[r2SCAN meta-GGA] monoclinic WRh2Pt4 (#12): ΔE_hull = 25 meV per atom, cohesive energy = 6.16 eV/atom, density of states at the Fermi level = 0.77 per eV per atom, unenhanced Sommerfeld coefficient γ = 12.74 mJ/(mol K²), theoretical density = 18.73 g/cm3, ΔE_f with SOC = -0.212 eV/atom
[r2SCAN meta-GGA] BaAl4 (I4/mmm): ΔE_hull = 0.0 meV per atom, cohesive energy = 3.56 eV/atom, density of states at the Fermi level = 0.23 per eV per atom, unenhanced Sommerfeld coefficient γ = 2.75 mJ/(mol K²), theoretical density = 3.45 g/cm3; vs experiment: density 3.54 g/cm³ (X-ray density)
[r2SCAN meta-GGA] tetragonal ZrTi2AuN (#123): ΔE_hull = 26 meV per atom, cohesive energy = 5.77 eV/atom, density of states at the Fermi level = 0.46 per eV per atom, unenhanced Sommerfeld coefficient γ = 5.45 mJ/(mol K²), theoretical density = 8.68 g/cm3, ΔE_f with SOC = -1.137 eV/atom
[r2SCAN meta-GGA] monoclinic Ti6ZnAl3 (#11): ΔE_hull = 28 meV per atom, cohesive energy = 4.36 eV/atom, density of states at the Fermi level = 0.42 per eV per atom, unenhanced Sommerfeld coefficient γ = 9.9 mJ/(mol K²), theoretical density = 4.42 g/cm3
[r2SCAN meta-GGA] orthorhombic Ag2Ga10Sn (#69): ΔE_hull = 172 meV per atom, cohesive energy = 2.71 eV/atom, density of states at the Fermi level = 0.34 per eV per atom, unenhanced Sommerfeld coefficient γ = 10.4 mJ/(mol K²), theoretical density = 6.88 g/cm3, ΔE_f with SOC = 0.170 eV/atom
[r2SCAN meta-GGA] Hf4BN3 (Pm-3m): ΔE_hull = 0.0 meV per atom, cohesive energy = 7.42 eV/atom, density of states at the Fermi level = 0.26 per eV per atom, unenhanced Sommerfeld coefficient γ = 4.80 mJ/(mol K²), theoretical density = 13.15 g/cm3, ΔE_f with SOC = -1.662 eV/atom
[r2SCAN meta-GGA] monoclinic Ti4W2C3P3 (#15): ΔE_hull = 0.0 meV per atom, cohesive energy = 6.54 eV/atom, density of states at the Fermi level = 0.32 per eV per atom, unenhanced Sommerfeld coefficient γ = 9.0 mJ/(mol K²), theoretical density = 7.63 g/cm3, ΔE_f with SOC = -0.888 eV/atom
[r2SCAN meta-GGA] rhombohedral Mg16Al12Ge (#160): ΔE_hull = 48 meV per atom, cohesive energy = 2.57 eV/atom, density of states at the Fermi level = 0.34 per eV per atom, unenhanced Sommerfeld coefficient γ = 23.5 mJ/(mol K²), theoretical density = 2.29 g/cm3
[r2SCAN meta-GGA] HfCo4Au (F-43m): ΔE_hull = 41 meV per atom, cohesive energy = 4.97 eV/atom, density of states at the Fermi level = 1.03 per eV per atom, unenhanced Sommerfeld coefficient γ = 14.52 mJ/(mol K²), theoretical density = 12.76 g/cm3, ΔE_f with SOC = -0.205 eV/atom
[r2SCAN+rVV10] Rb2Pu3Se6 (C2/m): ΔE_hull = 18 meV per atom, cohesive energy = 4.39 eV/atom, density of states at the Fermi level = 0.51 per eV per atom, unenhanced Sommerfeld coefficient γ = 13.1 mJ/(mol K²), theoretical density = 6.16 g/cm3, ΔE_f with SOC = -1.747 eV/atom
[r2SCAN meta-GGA] orthorhombic La3Au8In3 (#71): ΔE_hull = 54 meV per atom, cohesive energy = 4.00 eV/atom, density of states at the Fermi level = 0.51 per eV per atom, unenhanced Sommerfeld coefficient γ = 16.7 mJ/(mol K²), theoretical density = 12.1 g/cm3, ΔE_f with SOC = -0.697 eV/atom
[r2SCAN meta-GGA] cubic Ta6FeAl (#200): ΔE_hull = 66 meV per atom, cohesive energy = 7.08 eV/atom, density of states at the Fermi level = 0.72 per eV per atom, unenhanced Sommerfeld coefficient γ = 13.52 mJ/(mol K²), theoretical density = 14.37 g/cm3, ΔE_f with SOC = -0.079 eV/atom